optB88-vdW gives rorisite (CaFCl) (space group P4/nmm) (biaxially strained by -3% in the (001) plane) a computed energy gap of 5.74 eV.